{"compound": "rock-salt lithium chloride", "space_group": "Fm3̄m", "method": "DFT (PBE)", "conventional cell volume [Å³]": 136.6, "number of atoms in the cell": 8}
{"compound": "Y4CuAg3Sn2", "space_group": "Cm", "method": "r2SCAN meta-GGA", "volume of the conventional unit cell (20 atoms) [Å³]": 462.2}